Calculated properties

HfZr2Ni3PdAs4 (Pm) by r²SCAN => mean Hf Bader volume 13.8 Å3, mean Zr Bader volume 13.6 Å3, mean Ni Bader volume 13.0 Å3, mean Pd Bader volume 17.9 Å3, mean As Bader volume 20.8 Å3
triclinic Tl<sub>3</sub>NbS<sub>4</sub> (P-1, no. 2) by r2SCAN+rVV10 => mean Tl Bader volume 30.1 Å3, mean Nb Bader volume 14.0 Å3, mean S Bader volume 29.8 Å3
Cu3Se2S (Cc) by r²SCAN => mean Cu Bader volume 13.6 Å3, mean Se Bader volume 25.8 Å3, mean S Bader volume 22.5 Å3
rhombohedral GaAlF<sub>6</sub> (R-3, no. 148) by r²SCAN => mean Ga Bader volume 6.3 Å3, mean Al Bader volume 3.0 Å3, mean F Bader volume 13.2 Å3